Simulation summary

Crystal; Symmetry; System; Functional; Result
ZnBe4Te5; R3m; temperature: 300; r2SCAN+rVV10; "max. principal κ_L (300 K, BTE, r2SCAN) 33.23 W/m-K; isotopically pure average lattice thermal conductivity at 300 K (r2SCAN, BTE) 34.16 W/m-K; proportion of heat-carrying phonon scattering due to four-phonon interactions in an r2SCAN BTE calculation at 300 K 9.8 %; r2SCAN BTE mean free path Λ_50 at 50% thermal conductivity accumulation at 300 K 114.3 nm; BTE-calculated LTC along the a axis at 300 K using r2SCAN 33.23 W/m-K; phonon thermal conductivity along b at 300 K from r²SCAN Boltzmann transport calculations 33.23 W/m-K"
tetragonal platinum monosulfide; -; -; r2SCAN; max. principal κ_L (300 K, BTE, r2SCAN) 75.92 W/m-K
AsInO3; R3m, rhombohedral; -; r2SCAN; max. principal κ_L (300 K, BTE, r2SCAN) 7.25 W/m-K
Y2Ni2O7; Fd-3m; temperature: 300, grain: 50; r2SCAN; "max. principal κ_L (300 K, BTE, r2SCAN) 9.97 W/m-K; isotopically pure average lattice thermal conductivity at 300 K (r2SCAN, BTE) 10.01 W/m-K; proportion of heat-carrying phonon scattering due to four-phonon interactions in an r2SCAN BTE calculation at 300 K 12.7 %; r2SCAN BTE mean free path Λ_50 at 50% thermal conductivity accumulation at 300 K 76.4 nm; BTE-calculated LTC along the a axis at 300 K using r2SCAN 9.97 W/m-K; phonon thermal conductivity along b at 300 K from r²SCAN Boltzmann transport calculations 9.97 W/m-K"